| formula | symmetry | case | functional | remark | volume [Å³ per atom] |
|---|---|---|---|---|---|
| Fr2LiBr3 | Cmcm | - | r²SCAN+rVV10 | - | 37 |
| Sn2Hg2SeTe3 | C2/m | - | DFT (PBEsol) | - | 28 |
| tetragonal Ga2Cu3Sb | P4/mmm, No. 123 | - | PET-OMAD-S (machine-learned potential) | doubtful: it relaxed to a cell whose proportions differ from the given one's by over 8% | 15 |
| tetragonal Ni2HfSi2 | I4/mmm, No. 139 | uniaxial [001] strain of +1% | hybrid DFT (HSE06) | - | 13 |
| tetragonal Rh3La2GeSi4 | P-4m2, No. 115 | - | DFT (r2SCAN) | - | 18 |
| hexagonal Pu3Tl5O12 | P-62m, No. 189 | - | DFT (r2SCAN) | - | 18 |
| cubic SrBaFr2F6 | Fm-3m, No. 225 | (111)-plane biaxial strain: -1% | DFT (PBEsol) | - | 23 |
| Pd3Au3In2 | Pmmm | -1.5% uniaxial strain along [001] | DFT (PBEsol) | - | 17 |